At the RPBE level, PtAsCu6 [No. 225] shows a conventional cell volume (32 atoms) of 433.4 Å³.
According to DFT-r2SCAN, TiNb2N [No. 129] has a unit cell volume of 112.6 Å³ and a number of formula units Z of 2.
According to r2SCAN+rVV10, 6H-Ba4Ta2O9 [No. 176] has a volume of the conventional unit cell of 524.1 Å³ and a number of atoms in the cell of 30.
At the DFT-r2SCAN level, Hf2Zr3Si3 [P63/mcm] shows a volume of the unit cell (16 atoms) of 302.2 Å³.